First-principles data

compound  symmetry  functional  result
LaPSeS₃  I4₁cd  r²SCAN+rVV10  cell volume 2457 Å³; number of formula units Z 16; volume per atom 25.59 Å³
Al3B5N6Sb2  Pm  rev-vdW-DF2  cell volume V 208.7 Å³; number of atoms in the cell 16
argutite (germanium dioxide)  -  LDA  cell volume V 55.13 Å³; number of atoms in the cell 6; volume per atom 9.189 Å³
HfW₁₅C₁₆  Fmm2  r²SCAN  cell volume V 1350 Å³; number of formula units Z 4
Heusler YCu₂In  Fm3̄m  PET-OMat-S (machine-learned potential)  conventional cell volume (Z = 4) 291.1 Å³
AgGePSe  R3m  PET-OMat-S (machine-learned potential)  unit cell volume (hexagonal axes, 12 atoms) 285.8 Å³; volume per atom 23.82 Å³
MgYPd₂  P4/mmm  r²SCAN  volume of the unit cell (Z = 1) 74.89 Å³
In₂NP  P3m1  GGA-PBE  unit cell volume (Z = 1) 83.94 Å³
InGa₂P₃  P6₃mc  r²SCAN  unit-cell volume 264.5 Å³; number of formula units Z 2; volume per atom 22.04 Å³
CdZrBr₆  P3̄1c  r²SCAN+rVV10  unit cell volume 495.4 Å³; number of atoms in the cell 16
Bi₁₂ZrO₂₀  I23  r²SCAN  unit cell volume (66 atoms) 1082 Å³
Al4P3N  R3m  GGA-PBEsol  conventional cell volume (hexagonal axes, 24 atoms) 426.6 Å³
PtTeO₃  Pnma  HSE06+D3  conventional cell volume 275.0 Å³; number of formula units Z 4; volume per atom 13.75 Å³
CoSnF₄  P2₁/c  r²SCAN+U+rVV10  unit cell volume (72 atoms) 1001 Å³
In2GaAlN4  Pm  GGA-PBE  unit cell volume (8 atoms) 107.5 Å³
Mo₂Pd₉Zn  P4/mmm  r²SCAN  unit cell volume (Z = 1) 178.1 Å³